YScNi2 (space group P4/mmm) by DFT (r2SCAN) -> width of the hyperbolic frequency range 0.00 eV, average interband contribution to Im(ε) in the 800–2500 nm range 15